Computed values

monoclinic Mg<sub>2</sub>HgSe<sub>3</sub> in Cc, #9; r²SCAN+rVV10; unit cell volume: 646.6 Å³; number of formula units Z: 4
orthorhombic Mg<sub>2</sub>Pt<sub>3</sub>Cu<sub>2</sub> in Cmmm, #65; r²SCAN; unit cell volume (Z = 2): 202.7 Å³
orthorhombic Cu<sub>2</sub>NiO<sub>3</sub> in Pmmn, #59; r²SCAN+U; volume of the unit cell (12 atoms): 117.8 Å³
Am3AsSe2 in Immm; r²SCAN+rVV10; conventional cell volume: 319.7 Å³; number of atoms in the cell: 12
tetragonal Sc<sub>35</sub>GeN<sub>32</sub> in P4/mmm, #123; r²SCAN; unit cell volume (Z = 1): 815.3 Å³
tetragonal BaMg<sub>2</sub>Ag<sub>4</sub> in I4/mmm, #139; PBEsol+D3; unit cell volume: 296.9 Å³; number of formula units Z: 2
monoclinic strontium calcium yttrium selenide SrCaY2Se4 in No. 10; r²SCAN+rVV10; conventional cell volume: 203.8 Å³; number of atoms in the cell: 8
tetragonal LaThPbSb in P4/mmm, #123; r²SCAN; conventional cell volume: 137.0 Å³; number of atoms in the cell: 4